Calculated properties

CaGe3S4 (#63) / HSE06 with spin–orbit coupling / undoped Seebeck coefficient with scattering by density of states (600 K) 638 μV/K / undoped Seebeck coefficient with scattering by density of states (900 K) 509 μV/K
TbAs (#225) / r2SCAN with spin–orbit coupling (remark: The undoped crystal's own electrons and holes change the coefficient by 10 μV/K or more up to 10²⁰ per cm³ at 300 K, up to 10²¹ at 600 K and up to 10²¹ at 900 K, and the second set's often at heavier doping and lower temperature too. Those values, of which some even have their sign reversed, hang on the overlap, and on giving electrons and holes the same relaxation time. r2SCAN can close a real gap. In the DFT code and without spin-orbit coupling, HSE06 gives these bands no gap) / undoped Seebeck coefficient with scattering by density of states (300 K) -6 μV/K / undoped Seebeck coefficient with scattering by density of states (600 K) -11 μV/K / undoped Seebeck coefficient with scattering by density of states (900 K) -14 μV/K
HgP2 (#160) / HSE06 with spin–orbit coupling / undoped Seebeck coefficient with scattering by density of states (600 K) -515 μV/K / undoped Seebeck coefficient with scattering by density of states (900 K) -338 μV/K
Sr6Si2NF (Fm-3m) / r2SCAN with spin–orbit coupling (remark: The undoped crystal's own electrons and holes change the coefficient by 10 μV/K or more up to 10¹⁹ per cm³ at 600 K and up to 10¹⁹ at 900 K, and the second set's often at heavier doping and lower temperature too. Those values hang on the gap, and on giving electrons and holes the same relaxation time. r2SCAN usually makes a gap too narrow. HSE06 gives these bands a gap of 0.38 eV) / undoped Seebeck coefficient with scattering by density of states (300 K) -89 μV/K / undoped Seebeck coefficient with scattering by density of states (600 K) -6 μV/K / undoped Seebeck coefficient with scattering by density of states (900 K) 13 μV/K
SrCa3Si2 (#26) / HSE06 with spin–orbit coupling / undoped Seebeck coefficient with scattering by density of states (600 K) -607 μV/K / undoped Seebeck coefficient with scattering by density of states (900 K) -415 μV/K
Na2AuAs (Cmcm) / HSE06 with spin–orbit coupling / undoped Seebeck coefficient with scattering by density of states (600 K) -561 μV/K / undoped Seebeck coefficient with scattering by density of states (900 K) -393 μV/K
cubic GeTe (#225) / HSE06 with spin–orbit coupling / undoped Seebeck coefficient with scattering by density of states (300 K) 342 μV/K / undoped Seebeck coefficient with scattering by density of states (600 K) 186 μV/K / undoped Seebeck coefficient with scattering by density of states (900 K) 120 μV/K
Pb2Te3 (#15) / r2SCAN with spin–orbit coupling (remark: The undoped crystal's own electrons and holes change the coefficient by 10 μV/K or more up to 10¹⁸ per cm³ at 300 K, up to 10¹⁹ at 600 K and up to 10²⁰ at 900 K, and the second set's often at heavier doping and lower temperature too. Those values hang on the gap, and on giving electrons and holes the same relaxation time. r2SCAN usually makes a gap too narrow. HSE06 gives these bands a gap of 0.42 eV) / undoped Seebeck coefficient with scattering by density of states (300 K) -142 μV/K / undoped Seebeck coefficient with scattering by density of states (600 K) -94 μV/K / undoped Seebeck coefficient with scattering by density of states (900 K) -52 μV/K